Computed values

Formula, Symmetry, Case, Method, Remark, Result
Hf₂Ti₂Cr₃N₇, R3m, -, DFT (PBEsol), -, lattice constant a 3.058 Å; lattice constant c 49.41 Å
NbCoPtSi₂, I-4m2, -, TM, -, formation energy -0.60 eV per atom
Ir₇Sb, Fm-3m, -, DFT (PBEsol), -, bulk modulus 337 GPa
Fe₅NiGa₂, I4/mmm, -2% biaxial strain parallel to (100), DFT (r2SCAN), -, lowest optical phonon at the zone centre (negative if imaginary) 104.6 cm⁻¹
Cu₄MnTe₄, I-42m, -, DFT (r2SCAN), -, bulk modulus 56 GPa
LiTaF₆ (lithium hexafluorotantalate), R-3, "interstitial Li (Liᵢ), at the chemical potential limit most favorable to the defect", r2SCAN with HSE06 band edges, further charges may be stable, formation energy with Fermi level in mid gap -1.90 eV
NiSnSb, Pmn21, -, DFT (r2SCAN), -, states at the Fermi level 0.29 per eV per atom
Y₂Au₃Al₆, P-62m, -, DFT (r2SCAN), -, volume 19.7 Å³ per atom
Eu₂CdTl, Fm-3m, -, DFT (r2SCAN), -, permittivity at 633 nm (ε1) -0.80; permittivity at 633 nm (ε2) 18
wurtzite indium antimonide, -, electrons in the conduction band, r2SCAN with spin–orbit coupling, "The undoped crystal's own electrons and holes change the coefficient by 10 μV/K or more up to 10¹⁸ per cm³ at 600 K and up to 10¹⁹ at 900 K, and the second set's often at heavier doping and lower temperature too. Those values hang on the gap, and on giving electrons and holes the same relaxation time. r2SCAN can close a real gap. HSE06 gives these bands a gap of 0.12 eV", Seebeck coefficient at 600 K (doping 1e+18 per cm³) -96 μV/K; Seebeck coefficient at 600 K (doping 1e+19 per cm³) -102 μV/K
Ti₃Pd₄Al₂, C2/m, -, DFT (r2SCAN), -, log moment slope with log volume 1.39; hydrostatic bulk modulus 157 GPa
AuGeTe, P2₁/c, -, r2SCAN+rVV10, -, unscreened plasma energy of free electrons 3.65 eV; least unscreened plasma energy over polarisations 1.71 eV; lowest plasmon 15.62 eV; sunlight absorbed by an opaque piece 44 %; daylight through a 10 nm film 23 %; width of hyperbolic range 0.00 eV